Simulation summary

r2SCAN gives monoclinic Eu(OH)Br2 (No. 11) (remark: the magnetic order is undecided) a magnetic moment of 6.0 μB per formula unit.
r2SCAN+U gives monoclinic Mn2AlO2(PO4) (No. 5) a magnetic moment of 0.00 μB per formula unit.
r2SCAN+rVV10 predicts that hexagonal neptunium trichloride (No. 176) has a magnetic moment of 0.00 μB per formula unit.
PBEsol predicts that orthorhombic MgZnV2O6 (No. 38) (remark: another spin order may be lower) has a magnetic moment of 2.0 μB per formula unit.